EAM (force field) gives Cu2AgAu (P2/m) a volume of the conventional unit cell (Z = 1) of 58.91 Å³.

HSE06 predicts that Ta2V (P4/nmm) has a volume of the conventional unit cell of 99.20 Å³ and a number of formula units Z of 2.

PBE+U predicts that CdAg2Eu2 (P4/mbm, no. 127) has a volume of the conventional unit cell of 288.7 Å³ and a number of formula units Z of 2.

r2SCAN+rVV10 gives Au4SrBaO4 (I-4m2, no. 119) a volume of the conventional unit cell of 358.4 Å³ and a number of atoms in the cell of 20.

MACE-MPA-0 (machine-learned potential) gives PtFe2Cr3 (P3m1, no. 156) a volume of the conventional unit cell (Z = 1) of 76.15 Å³.

LDA predicts that TaSi3CGe3 (Pmm2, no. 25) has a volume of the conventional unit cell of 147.5 Å³ and a number of formula units Z of 1.

PBEsol predicts that GaMoNbTi (P4mm, no. 99) has a volume of the conventional unit cell (Z = 1) of 63.07 Å³.

PBE gives GaCr2SmC (Cmcm, no. 63) a volume of the conventional unit cell (Z = 4) of 300.0 Å³ and a volume per atom of 15.00 Å³.